Calculated properties

Calculations on tetragonal SrWNiAs2 (strontium tungsten nickel arsenide) (I-4m2, no. 119) with r2SCAN yield a formation energy of -0.50 eV per atom. With r2SCAN, we obtain for trigonal Sc-Mg-Au-Zn compound ScMgAu2Zn2 (P-3m1, no. 164) a states at the Fermi level of 0.46 per eV per atom. Calculations on a neutral N vacancy in Mo2N (I41/amd) (N-rich) with r2SCAN yield a formation energy of 0.47 eV. With PBEsol, we obtain for tetragonal magnesium boron nitride (Mg3BN3) (P4/mmm, no. 123) (at a pressure of 12 GPa) a lowest optical phonon at the zone centre (negative if imaginary) of 142.4 cm⁻¹. With r2SCAN+SOC, we obtain for Sr2MgAsP (Cmc21) a undoped Seebeck coefficient (a, 900 K) of -398 μV/K, a undoped Seebeck coefficient (b, 900 K) of -262 μV/K and a undoped Seebeck coefficient (c, 900 K) of -394 μV/K. With r2SCAN+rVV10 with dielectric-dependent hybrid r2SCAN band edges, we obtain for the CuGaSe2(110) (I-42d)/Ge(110) (Fd-3m) heterointerface a valence offset (film less substrate) of -0.76 eV. Experiment gives the interface of Ge with CuGaSe2 a valence band offset of 0.62 eV (in size, amorphous Ge on fractured CuGaSe2, staggered gaps, photoemission). With r2SCAN+SOC, we obtain for hole-type charge carriers in tetragonal Ga2TeSe4 (I4/m, no. 87) a Seebeck coefficient at 900 K (doping 1e+18 per cm³) of 749 μV/K, a Seebeck coefficient at 900 K (doping 1e+19 per cm³) of 551 μV/K, a Seebeck coefficient at 900 K (doping 1e+20 per cm³) of 355 μV/K and a Seebeck coefficient at 900 K (doping 1e+21 per cm³) of 177 μV/K. Calculations on AlTi4N3(0001) (P63/mmc) on a PdTe(10-10) (P63/mmc) substrate with r2SCAN+rVV10 yield a work of separation of 3.43 J/m², a shortest distance across of 2.64 Å and a contact potential of -0.0556 eV.